Simulation summary

When Cr2B3 (space group Cmcm) is calculated with LDA+SOC, the electronic density of states near the Fermi level (within about 0.2 eV) is 0.643 states/eV per atom.